Computed values

Within DFT-r2SCAN, potassium phosphate tribasic (#62) is found to have a highest polar longitudinal frequency of 1071 cm-1.
Within r²SCAN+U, Li1 Np1 O6 V1 (#2) is found to have an other spins edge below the valence band top of 0.31 eV and an other spins edge above the conduction band bottom of 0.42 eV.
Within DFT-r2SCAN, Ag3 Mg2 Y3 (#71) is found to have a permittivity at 633 nm (ε1) of -8.1 and a permittivity at 633 nm (ε2) of 14.
Bi2 Hg3 Sb2 (#166) was studied in r²SCAN+D4, where its net magnetic moment equals 0.00 μB per atom.
beta-indium monoselenide was studied in HSE06 with spin–orbit coupling, where its undoped Seebeck coefficient (600 K) equals -447 μV/K and its undoped Seebeck coefficient (900 K) equals -318 μV/K.
Within DFT-r2SCAN, Ag3 N1 Sr6 (#14) is found to have a field gradient Vzz (N) of 0.78 ×10²¹ V/m², a field gradient's asymmetry (N) of 0.68, a quadrupole coupling size (N) of 0.386 MHz and a highest NQR line (N) of 0.355 MHz.
Within DFT-r2SCAN, amorphous Ni63Zr37 (remark: a learned potential made the glass) is found to have a density of 7.96 g/cm³.
Within DFT-HSE06, the (11-20) surface of Mg2InTaO6 (R3) (ending in 2 O over O, from the bulk band edges) is found to have a surface electron affinity of 2.83 eV.
Within r²SCAN+U, Ni1 O8 Pu2 (#12) is found to have a sizes of spin moments (with spin-orbit coupling, Ni) of 1.64 μB and a sizes of spin moments (with spin-orbit coupling, Pu) of 1.04 μB.
Within r²SCAN+rVV10, As4 Ga2 Sr3 (#15) is found to have a mean electron effective mass of 0.39 electron masses.
ordered CuGa0.5Al0.5Se2 (#82) was studied in DFT-r2SCAN (remark: signs depend on the cell's orientation), where its ions' part of the Pockels coefficient (r41) equals 0.63 pm/V, its ions' part of the Pockels coefficient (r63) equals 0.54 pm/V, its ions' part of the Pockels coefficient (r13) equals -0.08 pm/V and its ions' part of the Pockels coefficient (r51) equals -0.09 pm/V.
Br6 In2 K1 Lu1 (#146) was studied in DFT-r2SCAN, where its lowest optical phonon at the zone centre (negative if imaginary) equals 31.48 cm⁻¹, its mean electronic relative permittivity equals 3.516, its long-wavelength refractive index (mean over directions) equals 1.875 and its birefringence (extraordinary less ordinary index) equals -0.041.